r2SCAN meta-GGA run on CsCl-type TaW finished: shear elastic modulus = 71 GPa, modulus of elasticity in tension = 196 GPa
GLLB-SC run on CoI3 [C2/m, monoclinic], +1.6% [010] uniaxial strain (remark: doubtful) finished: orientationally averaged effective hole mass (harmonic average) = 0.801 m₀
r²SCAN+rVV10 run on Y2Se2S [Immm, orthorhombic] finished: rms displacement of S along the a axis at 298 K = 0.081 Å, S rms displacement from equilibrium along b, ⟨u_b²⟩^(1/2), at 298 K = 0.146 Å, rms vibrational amplitude of sulfur in the c direction at 298 K = 0.090 Å
MACE-MPA-0+D3(BJ) (machine-learned potential) run on In6TeSe2S3 [P3m1] finished: lowest zone-center optical phonon frequency (negative if imaginary) = 12.42 cm^-1
HSE06+SOC run on BaTi4(PO4)6 [R-3, rhombohedral], holes (remark: The holes are so heavy that they may hop rather than move in bands, which the calculation assumes) finished: Seebeck coefficient α for a doping density of 1e+18/cm³ at 300 K = 773 μV K⁻¹, Seebeck coefficient α for a doping density of 1e+19/cm³ at 300 K = 575 μV K⁻¹, Seebeck coefficient α for a doping density of 1e+20/cm³ at 300 K = 376 μV K⁻¹, Seebeck coefficient α for a doping density of 1e+21/cm³ at 300 K = 176 μV K⁻¹
r2SCAN meta-GGA run on AuAl [Pnma, orthorhombic] (remark: metallic, and in good metals electrons carry most of the heat) finished: bulk-to-shear modulus ratio = 4.25, longitudinal elastic wave velocity (vl) = 3.77 km/s, shear sound velocity = 1.60 km/s, mean sound velocity vm = 1.80 km/s, Debye temperature θD = 208 K, glass limit of κ_lat = 0.58 W/mK
r2SCAN meta-GGA run on Ca2MgAl [P4/mmm, tetragonal] finished: average Bader volume of Ca = 16.5 Å^3, average Bader volume of Mg = 32.6 Å^3, average Bader volume of Al = 46.1 Å^3
r²SCAN+U run on GaVO3 [P2_1/m, monoclinic] finished: electric field gradient Vzz at Ga = -6.49 ×10²¹ V/m², asymmetry parameter of the electric field gradient at Ga = 0.93, abs(CQ) for Ga = 26.8 MHz, highest zero-field quadrupole resonance frequency of the Ga nuclei = 15.2 MHz, electric field gradient Vzz at V = 5.71 ×10²¹ V/m², asymmetry parameter of the electric field gradient at V = 0.52
r²SCAN+rVV10 run on AlPS4 [P-42c, tetragonal], 300 K finished: κ-weighted median phonon group velocity for transport along the least conductive direction = 1.6 km/s, median τph (heat carriers, lowest-κ direction) = 7.0 ps
r2SCAN meta-GGA run on Mg3MnNi2 [Fd-3m, cubic] (remark: the magnetic order is undecided) finished: largest site-resolved magnetic moment = 3.39 μ_B, Js = 0.48 T, absolute DOS spin polarization at EF = 15 %, E(lowest non-FM order) − E(FM) = 2 meV per magnetic atom
r2SCAN meta-GGA run on CePdHg [P-62m, hexagonal] finished: Ce-site μ_spin magnitude (incl. SOC) = 0.90 μ_B
r2SCAN meta-GGA run on Zn2TiO4 [P4_322, tetragonal], (100)-oriented surface, half a layer of Zn termination above 2 O finished: calculated surface band gap = 2.79 eV
OFR2 run on Si3Ge2Sn [I-4m2], -1.2% uniaxial strain along [001] finished: calculated Eg^dir = 0.274 eV
r²SCAN+U run on MnV2O6 [C2/c, monoclinic], 600 K finished: 50% thermal conductivity accumulation frequency = 90 cm^-1, 90% thermal conductivity accumulation frequency = 754 cm^-1
r2SCAN meta-GGA run on Sr4SnN4 [C2/c, monoclinic] finished: net spin moment = 0.00 μ_B/atom
r²SCAN+rVV10 run on CsPr2Ag3Te5 [Cmcm, orthorhombic], 300 K finished: lattice thermal conductivity along the a axis = 0.97 W/mK, κph ∥ b = 0.56 W/mK, κL,c = 0.69 W/mK